DFT results

Ba4HfAs4 [P42/nmc] was studied in r²SCAN+rVV10, where its magnetic moment equals 0.00 μB/formula unit.

PdAuIn2 [No. 225] was studied in r²SCAN+rVV10, where its total magnetic moment per formula unit equals 0.00 μB.